SrPt₂InSn [P2₁/m] by r2SCAN -> unit cell volume (Z = 2) 233.9 Å³, volume per atom 23.39 Å³
Ti₂TaTl [P4/mmm] by r2SCAN -> unit cell volume 74.20 Å³, number of formula units Z 1
HfTaV₂O₈ [C2/m] by PET-OMat-S (machine-learned potential) -> cell volume (24 atoms) 276.3 Å³
LaMnCuP₂ [I4̄m2] by r2SCAN -> unit cell volume 179.5 Å³, number of atoms in the cell 10